{"compound": "ThZr3Pt4", "space_group": "Pmm2, orthorhombic", "method": "r2SCAN", "bulk modulus [GPa]": 160}
{"compound": "Ru2ZrGe", "space_group": "Fm-3m, cubic", "method": "r2SCAN", "bulk modulus [GPa]": 223}
{"compound": "LaBi3S6", "space_group": "P2_1/m, monoclinic", "method": "r2SCAN+rVV10", "bulk modulus [GPa]": 53}
{"compound": "VCo2Pt6", "space_group": "Fmmm, orthorhombic", "method": "r2SCAN", "bulk modulus [GPa]": 240}
{"compound": "PtAgO2", "space_group": "P2/m, monoclinic", "method": "r2SCAN", "bulk modulus [GPa]": 141}
{"compound": "tetragonal terbium orthophosphate", "method": "BEEF-vdW", "bulk modulus [GPa]": 130}
{"compound": "Cd2ZnGaSbTe3", "space_group": "Pmn21", "method": "r2SCAN+rVV10", "bulk modulus [GPa]": 47}
{"compound": "Au3Cu2", "space_group": "R-3m, rhombohedral", "method": "EAM (force field)", "bulk modulus [GPa]": 151}